formula  space group  theory  calculated VBM–CBM gap [eV]
Na2Se2O7  P-1, No. 2  HSE06 hybrid DFT  5.2